First-principles data

DFT-r2SCAN gives La3NpO8Rb3 (R-3m) a volume of the conventional unit cell (hexagonal axes, 45 atoms) of 930.2 Å³.

DFT-r2SCAN gives Ir5Al4Si2 (P-3m1) a volume of the conventional unit cell of 153.4 Å³ and a number of atoms in the cell of 11.

DFT-PBE predicts that CuNiTi2O6 (R3) has a volume of the conventional unit cell (hexagonal axes, Z = 3) of 310.2 Å³ and a volume per atom of 10.34 Å³.

DFT-r2SCAN predicts that FeO4Ru (I4_1md) has a volume of the conventional unit cell (24 atoms) of 247.9 Å³ and a volume per atom of 10.33 Å³.

DFT-r2SCAN gives YAlF6 (R-3) a volume of the conventional unit cell (hexagonal axes) of 348.7 Å³ and a number of atoms in the cell of 24.

DFT-PBEsol gives InP (P-6m2) a volume of the conventional unit cell of 41.80 Å³ and a number of atoms in the cell of 2.

DFT-PBE predicts that Si3Sn (P-4m2) has a volume of the conventional unit cell of 95.57 Å³, a number of formula units Z of 1 and a volume per atom of 23.89 Å³.

DFT-r2SCAN predicts that Ba3ZrTi2O9 (P4/mmm) has a volume of the conventional unit cell of 202.3 Å³, a number of atoms in the cell of 15 and a volume per atom of 13.49 Å³.

rev-vdW-DF2 predicts that BrSbTe (P-6m2) has a volume of the conventional unit cell (Z = 2) of 174.3 Å³.

DFT-r2SCAN predicts that anhydrite (CaO4S) (Cmcm) has a volume of the conventional unit cell (24 atoms) of 304.6 Å³.

DFT-r2SCAN predicts that PbSiSn8 (I-4) has a volume of the conventional unit cell (Z = 2) of 682.1 Å³.

PET-OMAD-S (machine-learned potential) gives NbSbSc2 (Ama2) a volume of the conventional unit cell (Z = 4) of 321.4 Å³ and a volume per atom of 20.09 Å³.

DFT-r2SCAN gives S3SeTe2Zn6 (P3m1) a volume of the conventional unit cell of 275.6 Å³ and a number of atoms in the cell of 12.

DFT-PBE gives AlO4P (P2_1) a volume of the conventional unit cell of 194.7 Å³ and a number of atoms in the cell of 12.

PET-OMat-S (machine-learned potential) gives Au2Ni3Ti (Cmmm) a volume of the conventional unit cell of 164.9 Å³, a number of formula units Z of 2 and a volume per atom of 13.74 Å³.

DFT-r2SCAN gives GaPO3Se (P1) a volume of the conventional unit cell of 106.4 Å³ and a number of formula units Z of 1.

DFT-PBEsol predicts that N3Nb2V (Cm) has a volume of the conventional unit cell of 234.5 Å³, a number of formula units Z of 4 and a volume per atom of 9.773 Å³.

DFT-PBEsol gives LaNNi2P (Cmcm) a volume of the conventional unit cell (Z = 4) of 267.2 Å³ and a volume per atom of 13.36 Å³.

rev-vdW-DF2 predicts that Ge2SbS2I3 (Cmcm) has a volume of the conventional unit cell (Z = 4) of 901.2 Å³.

vdW-DF-cx predicts that AlFS (P4/nmm) has a volume of the conventional unit cell (6 atoms) of 78.77 Å³.

DFT (LDA) gives Na8O3Se (Pm-3m) a volume of the conventional unit cell of 191.6 Å³ and a number of atoms in the cell of 12.

DFT-HSE06 gives MgTe4Zn3 (P3m1) a volume of the conventional unit cell of 241.4 Å³ and a number of formula units Z of 1.

r2SCAN+U predicts that O4TiV2 (Fmm2) has a volume of the conventional unit cell of 294.8 Å³ and a number of atoms in the cell of 28.

DFT-PBE predicts that AuLi3O (Pm-3m) has a volume of the conventional unit cell of 63.14 Å³, a number of formula units Z of 1 and a volume per atom of 12.63 Å³.